Calculated properties

| formula | symmetry | functional | remark | result |
|---|---|---|---|---|
| Li4TiO4 | Cmcm | r2SCAN+rVV10 | - | unit cell volume 351.7 Å³; number of atoms in the cell 36 |
| cubic CdO | Fm3̄m | rev-vdW-DF2 | - | unit cell volume 105.3 Å³; number of atoms in the cell 8 |
| W3ReS2Se6 | Pm | GFN1-xTB (tight binding) | doubtful: it relaxed to a cell whose proportions differ from the given one's by over 8% | unit cell volume 220.6 Å³; number of atoms in the cell 12 |
| YRh3B2 | P6/mmm | MS2 | - | unit cell volume (Z = 1) 78.24 Å³; volume per atom 13.04 Å³ |
| hexagonal NiZr₂Si₃ | P6₃/mmc | hybrid DFT (HSE06) | - | unit cell volume 174.7 Å³; number of formula units Z 2; volume per atom 14.56 Å³ |
| Na3TbHfO5 | Fddd | DFT (r2SCAN) | - | unit cell volume 2072 Å³; number of atoms in the cell 160 |
| LaLu2AlO6 | P3m1 | DFT (PBE) | - | unit cell volume (Z = 1) 129.1 Å³; volume per atom 12.91 Å³ |
| monoclinic NiPt₄ | C2/m | DFT (r2SCAN) | - | unit cell volume (10 atoms) 145.9 Å³ |